formula	symmetry	system	functional	remark	result	experimental value
cubic tantalum	Im-3m, cubic	+1% biaxial strain in the (001) plane, other dimensions held	DFT (PBEsol)	-	average nearest-neighbor distance 2.859 Å; distance from tantalum to the closest atom in its first coordination shell 2.859 Å; first-shell Ta bond distance (max.) 2.859 Å	-
tetragonal CsBrF2	P4/mmm, tetragonal	-	the Bethe-Salpeter equation (on r2SCAN's bands)	-	BSE-calculated electron–hole binding energy of the lowest-lying spin-singlet exciton 2.947 eV; offset above S_1 of the lowest singlet exciton that is not optically dark 2412 meV; exciton singlet–triplet splitting 904.5 meV	-
NaBF4	I41/a	-	DFT (PBE)	-	density ρ 2.56 g cm⁻³; energy above the lowest-energy combination of other phases 28 meV per atom; cohesion energy 4.92 eV atom⁻¹	NaBF4 (orthorhombic, Cmcm): density 2.47 g/cm³ (293 K)
tetragonal Ba3RhH5	I4/mcm, tetragonal	-	DFT (r2SCAN)	-	density ρ 5.23 g cm⁻³; energy above the lowest-energy combination of other phases 120 meV per atom; cohesion energy 3.06 eV atom⁻¹	-
monoclinic Ca2YSbO6	P21/c, monoclinic	-	DFT (PBE)	-	density ρ 4.78 g cm⁻³; cohesion energy 5.61 eV atom⁻¹	-
cubic Li8Se3S	Pm-3m, cubic	-	PBEsol+D3	doubtful: it includes the strain energy of another functional's geometry	E_mix (ref. Li2S and Li2Se, both Fm-3m) 4.912 meV per atom	-
orthorhombic Mn2OCl2	F222, orthorhombic	-	DFT (r2SCAN)	-	density ρ 3.22 g cm⁻³; energy above the lowest-energy combination of other phases 66 meV per atom; cohesion energy 4.04 eV atom⁻¹	-
cubic LiCu2Al	Fm-3m, cubic	-	DFT-LDA	-	bulk modulus B_0 107 GPa	-